Q: What does PET-OMat-S (machine-learned potential) give for AgIn2LiTe4 (I-4)?
A: The volume of the unit cell is 552.8 Å³, the number of atoms in the cell is 16 and the volume per atom is 34.55 Å³.

Q: What does GGA-PBEsol give for C2Pa2Si (I4/mmm)?
A: The volume of the unit cell (10 atoms) is 150.4 Å³.

Task: estimate the r²SCAN result for Co12Hf2Si7 (P-6).
Answer: volume of the unit cell 247.8 Å³ and number of atoms in the cell 21

Q: What does MACE-MPA-0 (machine-learned potential) give for N8Si6Sr (Imm2)?
A: The volume of the unit cell is 360.9 Å³ and the number of formula units Z is 2.

Q: What does r²SCAN+rVV10 give for Na2PuSe6Zr2 (C2/m)?
A: The volume of the unit cell (22 atoms) is 562.8 Å³.

Q: What does HSE give for CoRhTaZn (I-4m2)?
A: The volume of the unit cell (Z = 2) is 108.5 Å³.

Task: estimate the PET-OMAD-S (machine-learned potential) result for silver sulphite (Ag2SO3) (P21/c).
Answer: volume of the unit cell (24 atoms) 342.3 Å³

Q: What does r²SCAN+D3(BJ) give for Al2Cl2SSe (Pm)?
A: The volume of the unit cell (Z = 1) is 147.2 Å³.

Q: What does MACE-MPA-0 (machine-learned potential) give for As2Na2Th (P-3m1)?
A: The volume of the unit cell (5 atoms) is 133.5 Å³ and the volume per atom is 26.70 Å³.

Q: What does GGA-PBEsol give for Ge2P4Si (P21/m)?
A: The volume of the unit cell is 313.8 Å³ and the number of atoms in the cell is 14.

Task: estimate the r²SCAN result for AlGe4 (Cmmm).
Answer: volume of the unit cell (80 atoms) 1761 Å³

Q: What does PET-OMat-S (machine-learned potential) give for In2PdPt2SnY3 (Amm2)?
A: The volume of the unit cell is 394.8 Å³ and the number of atoms in the cell is 18.

Task: estimate the GGA-PBEsol result for Li2PbSe2 (P-3m1).
Answer: volume of the unit cell 111.4 Å³ and number of formula units Z 1

Q: What does PET-OMat-S (machine-learned potential) give for Mn4IrRhSi2 (P-4m2)?
A: The volume of the unit cell is 98.05 Å³ and the number of formula units Z is 1.

Q: What does r²SCAN give for CdHgTe2 (P-4m2)?
A: The volume of the unit cell (4 atoms) is 141.8 Å³.

Q: What does PET-OMAD-S (machine-learned potential) give for Ag2LaZn (R-3m)?
A: The volume of the unit cell (hexagonal axes) is 265.2 Å³ and the number of atoms in the cell is 12.

Task: estimate the PBE+D3(BJ) result for CaF2 (Fm-3m).
Answer: volume of the unit cell 164.2 Å³ and number of formula units Z 4

Q: What does GGA-PBEsol give for LuZr3 (P4/mmm)?
A: The volume of the unit cell (4 atoms) is 93.31 Å³ and the volume per atom is 23.33 Å³.

Q: What does SevenNet-l3i5 (machine-learned potential) give for KB3C5 (Amm2)?
A: The volume of the unit cell (Z = 2) is 254.4 Å³.

Q: What does r²SCAN give for Al3Ir2Pd (P4/mmm)?
A: The volume of the unit cell is 82.37 Å³ and the number of formula units Z is 1.

Q: What does GGA-PBEsol give for SSe3Sr6Te2 (C2/m)?
A: The volume of the unit cell (24 atoms) is 751.1 Å³.

Q: What does GGA-PBEsol give for Nb3Ta2 (Fmmm)?
A: The volume of the unit cell is 351.6 Å³ and the number of formula units Z is 4.

Q: What does GGA-PBE give for copper gallium selenide (CuGaSe2) (P4/mmm)?
A: The volume of the unit cell (Z = 1) is 75.93 Å³.

Task: estimate the PET-OMat-S (machine-learned potential) result for Al2C2Cr3Hf (P3m1).
Answer: volume of the unit cell (8 atoms) 100.2 Å³ and volume per atom 12.52 Å³

Q: What does r²SCAN give for AuOTi3 (Pm-3m)?
A: The volume of the unit cell (5 atoms) is 70.00 Å³ and the volume per atom is 14.00 Å³.

Q: What does PET-OMat-S (machine-learned potential) give for MnP2Ti6 (P-62m)?
A: The volume of the unit cell is 133.6 Å³ and the number of formula units Z is 1.

Task: estimate the r²SCAN+D3(BJ)-ATM result for At3CaCs (P63/mmc).
Answer: volume of the unit cell (10 atoms) 491.5 Å³

Q: What does GGA-PBEsol give for Bi3CoMn2S6 (C2/m)?
A: The volume of the unit cell is 473.2 Å³ and the number of formula units Z is 2.

Task: estimate the PBE+D3(BJ) result for In3GaS4 (P3m1).
Answer: volume of the unit cell 200.6 Å³, number of formula units Z 1 and volume per atom 25.07 Å³

Task: estimate the HSEsol result for BaSe3Ta (P63/mmc).
Answer: volume of the unit cell 255.9 Å³, number of atoms in the cell 10 and volume per atom 25.59 Å³

Task: estimate the r²SCAN result for AgCu2NbSe4 (P-42m).
Answer: volume of the unit cell (8 atoms) 198.4 Å³ and volume per atom 24.80 Å³

Task: estimate the Stillinger-Weber (force field) result for Hg2Te3Zn (Imm2).
Answer: volume of the unit cell (12 atoms) 381.8 Å³